We ran r2SCAN+U on rhombohedral Al1 B2 Mo1 O6 (space group R-3, No. 148) (temperature: 300) (remark: without scattering by spins) and found that its lattice thermal conductivity in its best direction at 300 K by the Boltzmann equation in r2SCAN+U is 35.39 W/(m K), its mean lattice thermal conductivity with one isotope of each element at 300 K by the Boltzmann equation in r2SCAN+U is 34.61 W/(m K), its lattice thermal conductivity along a at 300 K by the Boltzmann equation in r2SCAN+U is 35.39 W/(m K), its lattice thermal conductivity along b at 300 K by the Boltzmann equation in r2SCAN+U is 35.39 W/(m K) and its lattice thermal conductivity along c at 300 K by the Boltzmann equation in r2SCAN+U is 27.08 W/(m K). When rhombohedral Co4 Cu13 Mg3 O26 Pt3 Rh3 (space group R3, No. 146) (temperature: 300, grain: 50) is calculated with r2SCAN+U, the lattice thermal conductivity in its best direction at 300 K by the Boltzmann equation in r2SCAN+U is 28.68 W/(m K), the mean lattice thermal conductivity with one isotope of each element at 300 K by the Boltzmann equation in r2SCAN+U is 24.95 W/(m K), the share of the heat-carrying phonons' scattering that is by four-phonon collisions at 300 K by the Boltzmann equation in r2SCAN+U is 12.0 %, the free path beyond which half of the heat is carried at 300 K by the Boltzmann equation in r2SCAN+U is 333.2 nm, the lattice thermal conductivity along a at 300 K by the Boltzmann equation in r2SCAN+U is 22.62 W/(m K) and the lattice thermal conductivity along b at 300 K by the Boltzmann equation in r2SCAN+U is 22.62 W/(m K). When tetragonal Cu1 O1 (space group P4₂/m, No. 84) (temperature: 300) is calculated with r2SCAN+U (remark: without scattering by spins), the lattice thermal conductivity in its best direction at 300 K by the Boltzmann equation in r2SCAN+U is 25.09 W/(m K), the mean lattice thermal conductivity with one isotope of each element at 300 K by the Boltzmann equation in r2SCAN+U is 25.14 W/(m K), the lattice thermal conductivity along a at 300 K by the Boltzmann equation in r2SCAN+U is 25.09 W/(m K), the lattice thermal conductivity along b at 300 K by the Boltzmann equation in r2SCAN+U is 25.09 W/(m K) and the lattice thermal conductivity along c at 300 K by the Boltzmann equation in r2SCAN+U is 23.44 W/(m K). Measurements on Cu1 O1 (C2/c) find a thermal conductivity of 17.7 W/(m K) (ceramic, 310.9 K) and a thermal conductivity of 13.5 W/(m K) (298 K).